Within PBEsol, Hg₃SnS₄ (space group Pm-3m) (on the lattice of Pb3SnS4) is found to have an average nearest-neighbour interatomic distance of 2.933 Å and a Hg-site bond length averaged over the 6 nearest neighbours of 2.933 Å.
Within PBEsol, the (10-11) MgFe₆Ge₄ surface (space group R-3m) (4.2 Å film) is found to have an average nearest-neighbour interatomic distance of 2.367 Å, a film thickness (nucleus to nucleus) of 2.940 Å and a minimum nearest-neighbour distance of 2.273 Å.
monoclinic Ga₂S₃ (-1.5% uniaxial strain along [010], other dimensions held) was studied in HSE06, where its average nearest-neighbour interatomic distance equals 2.246 Å, its shortest Ga–neighbor distance in the first coordination shell equals 2.200 Å and its maximum distance from Ga to its first-shell neighbors equals 2.332 Å.
Within PBEsol, a (001) film of Sr2Pd (about 10 Å thick, with Ca for the outermost Sr) is found to have an average nearest-neighbour interatomic distance of 3.002 Å, a thickness t measured between outermost atomic centres of 8.675 Å and a first-neighbor distance from a substitutional site to the film's host atoms of 2.960 Å.
Within r2SCAN, K₂PdSe₂ (space group Cmc2₁) (on the lattice of K2PdS2) is found to have an average nearest-neighbour interatomic distance of 2.734 Å and a Se-site bond length averaged over the 2 nearest neighbours of 2.457 Å.
Within r2SCAN, the (101) surface of Sc4ZrAg (space group P4/mmm) (9.3 Å film) is found to have an average nearest-neighbour interatomic distance of 2.975 Å, a film thickness (nucleus to nucleus) of 8.214 Å and a minimum nearest-neighbour distance of 2.852 Å.
Within r2SCAN, MnO (space group P6₃mc) (on the lattice of CdO) is found to have an average nearest-neighbour interatomic distance of 2.198 Å and a Mn-site bond length averaged over the 4 nearest neighbours of 2.206 Å.
Within HSE06, NaAgZnSnS₄ (space group I-4) (+3% biaxial strain in the (100) plane, other dimensions held) is found to have an average nearest-neighbour interatomic distance of 2.492 Å, a shortest Zn–neighbor distance in the first coordination shell of 2.413 Å and a maximum distance from Zn to its first-shell neighbors of 2.415 Å.
SrCuO2 (space group P4/mmm) (on the lattice of CaCuO2) was studied in r2SCAN, where its average nearest-neighbour interatomic distance equals 2.059 Å and its Sr-site bond length averaged over the 8 nearest neighbours equals 2.485 Å.
Within r2SCAN, BaNiSn2 (space group R-3m) (on the lattice of BaPdSn2) is found to have an average nearest-neighbour interatomic distance of 2.958 Å and a Ni-site bond length averaged over the 6 nearest neighbours of 2.761 Å.
Within HSE06, the (100) BeCN₂ surface (space group I-4m2) (5.9 Å film) is found to have an average nearest-neighbour interatomic distance of 1.318 Å, a film thickness (nucleus to nucleus) of 4.914 Å and a minimum nearest-neighbour distance of 1.172 Å.
ordered Cd₀.₅Zn₀.₅SnO₃ (space group R3) (on the lattice of CoZnSn2O6) was studied in HSE06, where its average nearest-neighbour interatomic distance equals 2.022 Å and its Cd-site bond length averaged over the 6 nearest neighbours equals 2.284 Å.
the (100) Cr₅Co surface (space group Cmmm) (4.0 Å film) was studied in PBEsol (remark: doubtful), where its average nearest-neighbour interatomic distance equals 2.306 Å, its film thickness (nucleus to nucleus) equals 1.999 Å and its minimum nearest-neighbour distance equals 2.271 Å.
Li12As2BiP (space group Imm2) (-3.6% uniaxial strain along [010], other dimensions held) was studied in r2SCAN, where its average nearest-neighbour interatomic distance equals 2.499 Å, its shortest Bi–neighbor distance in the first coordination shell equals 2.650 Å and its maximum distance from Bi to its first-shell neighbors equals 2.922 Å.
Within r2SCAN, the (110) LaPd₂GeSb surface (space group P4/nmm) (8.9 Å film) is found to have an average nearest-neighbour interatomic distance of 2.677 Å, a film thickness (nucleus to nucleus) of 7.379 Å and a minimum nearest-neighbour distance of 2.436 Å.
Within HSE06, the (11-20) KZnSb surface (space group P-6m2) (11.2 Å film) is found to have an average nearest-neighbour interatomic distance of 2.855 Å, a film thickness (nucleus to nucleus) of 9.546 Å and a minimum nearest-neighbour distance of 2.478 Å.
Within r2SCAN, the (110) ZnBr₂ surface (space group I-42d) (10.2 Å film) is found to have an average nearest-neighbour interatomic distance of 2.363 Å, a film thickness (nucleus to nucleus) of 9.117 Å and a minimum nearest-neighbour distance of 2.242 Å.
Ba₂Y₂O₅ (space group P2₁/c) was studied in r2SCAN, where its average nearest-neighbour interatomic distance equals 2.225 Å, its lattice parameter a equals 9.321 Å, its b-axis length equals 7.481 Å, its lattice parameter c equals 6.521 Å, its lattice angle β of the conventional cell equals 102.4 ° and its Y-site bond length averaged over the 4 nearest neighbours equals 2.141 Å.
Within HSE06+D3, a 2D slab of LaFAt₂ (space group R3m) (4 layers) is found to have an average nearest-neighbour interatomic distance of 2.948 Å, a thickness t measured between outermost atomic centres of 29.55 Å and a mean interlayer spacing ⟨d⟩ of 8.300 Å.
BaNa6As (space group R-3m) (on the lattice of BaNa6Sb) was studied in r2SCAN, where its average nearest-neighbour interatomic distance equals 3.220 Å and its As-site bond length averaged over the 8 nearest neighbours equals 3.131 Å.
the (100) SrPdAgAs₂ surface (space group P4/nmm) (8.8 Å film) was studied in r2SCAN, where its average nearest-neighbour interatomic distance equals 2.666 Å, its film thickness (nucleus to nucleus) equals 7.027 Å and its minimum nearest-neighbour distance equals 2.430 Å.
the (100) TiMo surface (space group Pmmn) (11.1 Å film) was studied in r2SCAN, where its average nearest-neighbour interatomic distance equals 2.625 Å, its film thickness (nucleus to nucleus) equals 9.212 Å and its minimum nearest-neighbour distance equals 2.527 Å.
Within r2SCAN, the (110) Ti₃Fe₂Ga surface (space group P4/mmm) (8.2 Å film) is found to have an average nearest-neighbour interatomic distance of 2.488 Å, a film thickness (nucleus to nucleus) of 6.577 Å and a minimum nearest-neighbour distance of 2.324 Å.
Ta2O5 (space group Cmmm) (+1.8% shear strain between [001] and [100]) was studied in HSE06, where its average nearest-neighbour interatomic distance equals 1.931 Å, its shortest Ta–neighbor distance in the first coordination shell equals 1.897 Å and its maximum distance from Ta to its first-shell neighbors equals 2.198 Å.
the (100) MgAuCu₂ surface (space group I4/mmm) (7.7 Å film) was studied in r2SCAN, where its average nearest-neighbour interatomic distance equals 2.628 Å, its film thickness (nucleus to nucleus) equals 6.053 Å and its minimum nearest-neighbour distance equals 2.586 Å.
The (100) surface of PdAg5 (space group Cmmm) (6.1 Å film) was studied in r2SCAN, where its average nearest-neighbour interatomic distance equals 2.820 Å, its film thickness (nucleus to nucleus) equals 4.139 Å and its minimum nearest-neighbour distance equals 2.791 Å.
the (001) Co₄CuSe₈ surface (space group F-43m) (9.8 Å film) was studied in r2SCAN, where its average nearest-neighbour interatomic distance equals 2.309 Å, its film thickness (nucleus to nucleus) equals 7.662 Å and its minimum nearest-neighbour distance equals 2.211 Å.
Within PBEsol, NaGaSTe (space group Cc) (on the lattice of AgGaSTe) is found to have an average nearest-neighbour interatomic distance of 2.447 Å and a Na-site bond length averaged over the 4 nearest neighbours of 2.895 Å.
Cu2In3 (space group P-3m1) (on the lattice of Ni2In3) was studied in r2SCAN, where its average nearest-neighbour interatomic distance equals 2.625 Å and its Cu-site bond length averaged over the 11 nearest neighbours equals 2.772 Å.
CuGaI4 (space group I-4) (on the lattice of CuAlI4) was studied in PBEsol, where its average nearest-neighbour interatomic distance equals 2.573 Å and its Ga-site bond length averaged over the 4 nearest neighbours equals 2.579 Å.
Within r2SCAN, CoPt₅Zn₄ (space group P4/mmm) (+1% biaxial strain in the (001) plane, other dimensions held) is found to have an average nearest-neighbour interatomic distance of 2.672 Å, a shortest Pt–neighbor distance in the first coordination shell of 2.654 Å and a maximum distance from Pt to its first-shell neighbors of 2.847 Å.
Within PBEsol, Ti₃Ta (space group Cmcm) (on the lattice of Ti3V) is found to have an average nearest-neighbour interatomic distance of 2.694 Å and a Ta-site bond length averaged over the 10 nearest neighbours of 2.742 Å.